* cubic Li2CdSn intermetallic in No. 216: sX-LDA volume 19.0 Å³ per atom
* rhombohedral Ba2SeBr2 in No. 166: r²SCAN+rVV10 volume 39.0 Å³ per atom